Within r2SCAN+rVV10, BaO(100)/BaCu2O2(001) is found to have an ideal work of separation (W_sep) of 1.61 J/m², a minimum distance across the interface d_min of 1.88 Å and a potential step due to the interface dipole of -0.915 eV.

Within r2SCAN+rVV10, BaCu2O2(112)/AgScSe2(10-10) is found to have an ideal work of separation (W_sep) of 2.03 J/m², a minimum distance across the interface d_min of 1.90 Å and a potential step due to the interface dipole of -1.37 eV.

Within r2SCAN+rVV10, CdZnTe2(112) [zincblende (110)]/InAs(110), lattice match 2 is found to have an ideal work of adhesion of 1.06 J/m², a closest atomic contact across the interface of 2.43 Å and an interface dipole barrier of 0.08 eV.

Within r2SCAN+rVV10, bilayer MnSb2F12 is found to have a work of adhesion (Wad) of 0.281 J/m², an interlayer shear force constant per unit area of 27.8 GPa/nm and an interlayer gap between outermost atomic planes of 0.767 Å.

GaP(110)/Ba3P2O8(0001) was studied in r2SCAN+rVV10, where its ideal work of separation (W_sep) equals 0.219 J/m², its minimum distance across the interface d_min equals 3.45 Å and its potential step due to the interface dipole equals 0.358 eV.

Pnma TiSi(001) on I41/a BaMoO4(112), fit 2 was studied in r2SCAN+rVV10 (remark: this method failed a lab check: work of separation), where its ideal work of separation (W_sep) equals 1.09 J/m².

Within r2SCAN+rVV10, Pm-3m RbCaF3(110) on F-43m BeTe(110) is found to have an ideal work of separation (W_sep) of 1.09 J/m², a minimum distance across the interface d_min of 1.51 Å and a potential step due to the interface dipole of -1.95 eV.

rutile-type SnO2(110) with a Sn(100) overlayer was studied in r2SCAN+rVV10 (remark: this method failed a lab check: a work of adhesion's change between two substrates), where its separation work equals 1.39 J/m², its work of adhesion (limited to the metal's work of cohesion) equals 1.19 J/m² and its contact angle equals 0 degrees.

Within r2SCAN+rVV10, HfO2(110) (polar orthorhombic hafnia type) with a TiAl(101) overlayer (remark: this method failed a lab check: a work of adhesion's change between two substrates) is found to have a separation work of 1.93 J/m², a work of adhesion (limited to the metal's work of cohesion) of 1.93 J/m² and a contact angle of 93 degrees.

Within r2SCAN+rVV10, Pd(111)/Ag2BaSnSe4(010) (remark: this method failed a lab check: work of separation) is found to have an ideal work of separation (W_sep) of 1.83 J/m².

Cu(111)/Li3P(0001) was studied in r2SCAN+rVV10 (remark: this method failed a lab check: work of separation), where its ideal work of separation (W_sep) equals 1.14 J/m².

β-YF3-type YF3(010) with a Ga(010) overlayer was studied in r2SCAN+rVV10 (remark: this method failed a lab check: a work of adhesion's change between two substrates), where its separation work equals 0.23 J/m² and its work of adhesion (limited to the metal's work of cohesion) equals 0.23 J/m².

Mo2N(101)/IrO2(100) was studied in r2SCAN+rVV10, where its ideal work of separation (W_sep) equals 5.51 J/m², its minimum distance across the interface d_min equals 2.02 Å and its contact potential equals -2.59 eV.

Within r2SCAN+rVV10, GaP(110)/LiZnP(110) is found to have an ideal work of separation (W_sep) of 1.68 J/m², a minimum distance across the interface d_min of 2.41 Å and a potential step due to the interface dipole of 0.97 eV.

Sr(001) on BaO-ended BaZrO3(001) (cubic perovskite structure) was studied in r2SCAN+rVV10 (remark: this method failed a lab check: a work of adhesion's change between two substrates), where its separation work equals 0.85 J/m², its work of adhesion (limited to the metal's work of cohesion) equals 0.84 J/m² and its contact angle equals 0 degrees.

Within r2SCAN+rVV10, InAs(110)/AgInS2(101) is found to have an ideal work of separation (W_sep) of 0.69 J/m², a minimum distance across the interface d_min of 2.28 Å and a potential step due to the interface dipole of -0.64 eV.

Within r2SCAN+rVV10, I-43d Bi4Ge3O12(100) on Cm AlGa3N4(010) [wurtzite (11-20)] is found to have an ideal work of separation (W_sep) of 1.51 J/m² and a minimum distance across the interface d_min of 1.79 Å.

ZnSb2O6(100)/KZnF3(100) was studied in r2SCAN+rVV10, where its ideal work of separation (W_sep) equals 1.06 J/m², its minimum distance across the interface d_min equals 1.93 Å and its potential step due to the interface dipole equals 1.69 eV.

Within r2SCAN+rVV10, hexagonal Si3N4(0001)/Na2O(111) is found to have an ideal work of separation (W_sep) of 3.27 J/m², a minimum distance across the interface d_min of 1.66 Å and a potential step due to the interface dipole of 4.10 eV.

Within r2SCAN+rVV10, Al4C3(0001)/Ge2Sb2Te5(0001) is found to have an ideal work of separation (W_sep) of 0.394 J/m², a minimum distance across the interface d_min of 3.20 Å and a potential step due to the interface dipole of -0.698 eV.

Within r2SCAN+rVV10, ZrSi(001)/MgGeO3(110) (remark: this method failed a lab check: work of separation) is found to have an ideal work of separation (W_sep) of 1.23 J/m².

Within r2SCAN+rVV10, Ca3BiN(100)/SnO2(100) is found to have an ideal work of separation (W_sep) of 1.73 J/m² and a minimum distance across the interface d_min of 2.04 Å.

Within r2SCAN+rVV10, thortveitite-type Sc2Si2O7(111) with a Pd(111) overlayer (remark: this method failed a lab check: a work of adhesion's change between two substrates) is found to have a separation work of 0.96 J/m², a work of adhesion (limited to the metal's work of cohesion) of 0.96 J/m² and a contact angle of 120 degrees.

CaGa2As2(10-14)/cubic C(100) was studied in r2SCAN+rVV10, where its ideal work of separation (W_sep) equals 1.47 J/m², its minimum distance across the interface d_min equals 2.02 Å and its potential step due to the interface dipole equals -1.86 eV.